When Rb2K2AuBr2Cl [P2/m] is calculated with r2SCAN meta-GGA, the cell volume (8 atoms) is 302.9 Å³ and the volume per atom is 37.86 Å³.
When Ba4Zr3PbO12 [Im-3m] is calculated with HSE06 hybrid DFT, the cell volume is 596.1 Å³ and the number of formula units Z is 2.
We ran SevenNet-0 (machine-learned potential) on VTaO$_{5}$ [P4/n] and found that its cell volume (14 atoms) is 193.2 Å³.
We ran r2SCAN meta-GGA on MnSiN$_{2}$ [Pna2$_{1}$] and found that its cell volume is 171.2 Å³, its number of formula units Z is 4 and its volume per atom is 10.70 Å³.
We ran r2SCAN meta-GGA on Sn$_{7}$Co$_{3}$ [Im$\bar{3}$m] and found that its cell volume (40 atoms) is 770.4 Å³.
When GaSc$_{3}$N$_{4}$ [Pmmm] is calculated with PET-OMat-S (machine-learned potential), the cell volume is 89.33 Å³, the number of formula units Z is 1 and the volume per atom is 11.17 Å³.
When rutile GeO$_{2}$ is calculated with r2SCAN meta-GGA, the cell volume (Z = 2) is 55.83 Å³ and the volume per atom is 9.306 Å³.
When SbInO3 [Pnma] is calculated with HSE06 hybrid DFT, the cell volume is 268.1 Å³ and the number of formula units Z is 4.
When 3R-TaSe$_{2}$ [R3m] is calculated with PBE+D3(BJ), the cell volume (hexagonal axes) is 191.1 Å³, the number of atoms in the cell is 9 and the volume per atom is 21.23 Å³.
When LuKSe$_{2}$ [R$\bar{3}$m] is calculated with r2SCAN meta-GGA, the cell volume (hexagonal axes) is 335.4 Å³ and the number of atoms in the cell is 12.
We ran WC on Cd$_{2}$Ir [Fm$\bar{3}$m] and found that its cell volume (Z = 4) is 249.3 Å³.
When CdPO$_{3}$ [R3] is calculated with PBE+D3, the cell volume (hexagonal axes) is 477.5 Å³, the number of atoms in the cell is 30 and the volume per atom is 15.92 Å³.
When ordered Na$_{0.5}$Li$_{0.5}$HS [Pm] is calculated with DFT (PBEsol), the cell volume (6 atoms) is 99.44 Å³ and the volume per atom is 16.57 Å³.
We ran r2SCAN meta-GGA on Sr10As2Se7 [C2/m] and found that its cell volume (76 atoms) is 2434 Å³.
When Sc4ZrO4 [I4/m] is calculated with r2SCAN meta-GGA, the cell volume (Z = 2) is 224.5 Å³.
We ran DFT-LDA on CsCl-type AlCo and found that its cell volume is 21.80 Å³, its number of formula units Z is 1 and its volume per atom is 10.90 Å³.
When PbFeTeO$_{6}$ [P$\bar{3}$1c] is calculated with r2SCAN meta-GGA, the cell volume is 241.4 Å³ and the number of atoms in the cell is 18.
When HfSnSe4 [Imma] is calculated with DFT (PBE), the cell volume is 659.0 Å³ and the number of atoms in the cell is 24.
When half-Heusler NiDySb is calculated with r2SCAN meta-GGA, the cell volume is 251.0 Å³ and the number of atoms in the cell is 12.
We ran DFT-LDA on TiN [P6$_{3}$/mmc] and found that its cell volume is 36.67 Å³ and its number of atoms in the cell is 4.
When FeAs [F$\bar{4}$3m] is calculated with DFT (PBEsol), the cell volume is 138.5 Å³ and the number of formula units Z is 4.
When ZnGa2GeN4 [I-42m] is calculated with r2SCAN meta-GGA, the cell volume (16 atoms) is 181.4 Å³.
When Ga$_{2}$InP$_{2}$As [P3m1] is calculated with GFN1-xTB (tight binding), the cell volume is 142.0 Å³ and the number of atoms in the cell is 6.
When Zn$_{2}$Pd$_{4}$Ca [I4/mmm] is calculated with PET-OMAD-S (machine-learned potential), the cell volume (14 atoms) is 223.9 Å³.
We ran DFT (PBEsol) on PbZn3Se2STe [Cm] and found that its cell volume (Z = 2) is 401.0 Å³.
When Co2Ni6Cu3 [R-3m] is calculated with r2SCAN meta-GGA, the cell volume (hexagonal axes, Z = 3) is 354.8 Å³.
When WCaO$_{4}$ [I4$_{1}$/a] is calculated with DFT (PBEsol), the cell volume (Z = 4) is 306.6 Å³ and the volume per atom is 12.77 Å³.
We ran DFT (PBEsol) on K$_{3}$FrCl$_{4}$ [Cmmm] and found that its cell volume (16 atoms) is 542.3 Å³.
When Hf$_{4}$Y$_{2}$C$_{3}$N$_{3}$ [P2/m] is calculated with DFT (PBEsol), the cell volume is 152.3 Å³, the number of atoms in the cell is 12 and the volume per atom is 12.69 Å³.
We ran DFT (PBEsol) on CsICl$_{2}$ [R$\bar{3}$m] and found that its cell volume (hexagonal axes, 12 atoms) is 412.0 Å³.
We ran r²SCAN+rVV10 on Rb2Yb5Si12 [P-4m2] and found that its cell volume is 441.2 Å³ and its number of atoms in the cell is 19.
When AgBaTeF [P4/nmm] is calculated with HSE06 hybrid DFT, the cell volume (8 atoms) is 201.7 Å³ and the volume per atom is 25.21 Å³.